Formula & Symmetry & Functional & Result \\
\hline
orthorhombic La2MgSc & Pmm2, No. 25 & MS0 & unit-cell volume (Z = 1) 118.1 Å³ \\
ordered Sc$_{0.4}$In$_{0.4}$Al$_{0.2}$N & Cm, #8 & GGA-PBE & conventional cell volume (20 atoms) 233.4 Å³; volume per atom 11.67 Å³ \\